| compound | space group | functional | longest distance from Ga to its first shell of neighbours [Å] |
|---|---|---|---|
| GaAl4N5 | #44 | r²SCAN | 1.956 |